compound, space group, case, functional, remark, result
Li2Ni3Ba, "P6/mmm, no. 191", -, HSE06, without LO-TO splitting, top zone-centre optical mode 418 cm^-1
Ti6Sn2C, P-3m1, -, r²SCAN, -, density 6.01 g/cm3; cohesive energy Ec 5.21 eV atom⁻¹; total DOS at the Fermi energy 0.54 per eV per atom
GeTiO3, "Amm2, no. 38", -, PBEsol, -, effective mass of electrons 1.10 m_0
Pd9Mg2Y, "R-3m, no. 166", -, r²SCAN, -, formation energy per atom -0.47 eV atom⁻¹
Ga2Cu2Sc3, "Immm, no. 71", -, r²SCAN, -, magnetic moment 0.07 μ_B/atom
BaMg3TiN4, Cm, at 600 K, r²SCAN, -, cutoff frequency for 50% of the phonon heat transport in 100 nm grains 136 cm^-1; cutoff frequency for 90% of the phonon heat transport in 100 nm grains 359 cm^-1
NbTlO4, "P2/c, no. 13", -, vdW-DF2, -, lowest ω_opt(Γ) (< 0 if imaginary) 76.86 cm^-1
Sr2C3, "Fdd2, no. 43", hole-type charge carriers, HSE06 + spin-orbit coupling, -, "S (300 K, doping 1e+18 cm⁻³) 560 uV/K; S (300 K, doping 1e+19 cm⁻³) 364 uV/K; S (300 K, doping 1e+20 cm⁻³) 183 uV/K; S (300 K, doping 1e+21 cm⁻³) 59 uV/K"
C10H4F2O2S, Pnma, at 1.5 GPa, HSE06+D3, -, d_max from F to its first coordination shell 1.348 angstrom; ΔV/V -9.195 %
ZnBaGe, "P6_3/mmc, no. 194", -, r²SCAN, -, bulk modulus K 45 GPa
MgAl2Se4 (0001) grown on La2Pd2O5 (100), -, -, r2SCAN+rVV10 with HSE06 band edges, -, ΔEv (MgAl2Se4 relative to La2Pd2O5) 0.14 eV; ΔEc (MgAl2Se4 relative to La2Pd2O5) -0.76 eV
orthorhombic Np, -, -, r²SCAN, -, elastic stiffness constant C44 122 GPa; elastic stiffness constant C55 118 GPa; elastic stiffness constant C66 133 GPa
IrCrV14, "Cmmm, no. 65", -, r²SCAN, -, mean atomic volume 13.2 Å³/atom
PbAg2Cs3F9, "P-3m1, no. 164", -, r²SCAN, -, "Cs 5p orbital occupancy per atom 5.9; cesium 5p band centre (filled states only, Fermi level at zero) -7.06 eV; Ag 4d orbital occupancy per atom 9.5; silver 4d band centre (filled states only, Fermi level at zero) -2.51 eV; Pb 6s orbital occupancy per atom 1.5; lead 6s band centre (filled states only, Fermi level at zero) -6.05 eV"
Sn6AgBa2, "P-3m1, no. 164", -, r²SCAN, -, nearest-neighbour bond length d(Ag–Sn) 2.95 angstrom; nearest-neighbour bond length d(Ba–Sn) 3.63 angstrom
CrNiIr6, P4/mmm, -, r²SCAN, -, real relative permittivity (n² − k²) at 633 nm -13; dielectric loss factor ε″ at 633 nm wavelength 39
Zn2GaMg, Pmma, -, HISS, -, D(E) averaged from about 0.2 eV below to about 0.2 eV above EF 0.260 states/eV per atom
Rb2SbB3O8, "P2_1/c, no. 14", "Dy on the Rb site (DyRb), 4e Wyckoff site, (x, y, z) = (0.21, 0.1, 0.42)", r2SCAN with HSE06 band edges, further charges may be stable; 4f levels left out, (0/2+) charge transition level above the VBM 2.88 eV; (0/2+) charge transition level below the CBM 2.79 eV
WNbB, "Cmcm, no. 63", -, r²SCAN, "metallic, and in good metals electrons carry most of the heat", electronic thermal conductivity κe at room temperature estimated using the Wiedemann-Franz law 55 W m-1 K-1; bulk modulus divided by modulus of rigidity 1.60; speed of longitudinal sound waves 6.59 km/s; transverse sound velocity 3.84 km/s; average speed of sound 4.26 km/s; Debye temperature 541 K; glass limit of κ_lat 1.4 W m-1 K-1
RbHoO2 (10-14)/CaF2 (111) stack, -, -, r2SCAN+rVV10, -, separation work 0.563 J m-2; minimum atom–atom distance between film and substrate 2.35 angstrom; interfacial dipole energy -1.17 eV
Zr5Zn2C3, R-3m, -, PET-MAD-S 1.6 (machine-learned potential), -, formation energy per atom -0.74 eV atom⁻¹
Cu2Y2O5, "Pna2_1, no. 33", -, r²SCAN, -, TN 32 K; magnetic transition temperature from mean-field theory (MFT) 75 K; Weiss temperature θW 69 K; energy width of the spin-wave spectrum 75 meV; maximum magnon propagation speed 3.1 km/s; lowest spin-wave speed c_min 1.1 km/s
ZnGa2O4 (100)/Ge (100) stack, -, -, r2SCAN+rVV10, -, minimum atom–atom distance between film and substrate 1.75 angstrom; interfacial dipole energy 1.06 eV
Fe3B2, P4/mbm, -, r²SCAN, -, modulus of rigidity 159 GPa; Young's modulus of elasticity 388 GPa; Poisson ratio 0.22; density 7.11 g/cm3; bulk modulus under hydrostatic loading 232 GPa; universal elastic anisotropy (AU) 0.23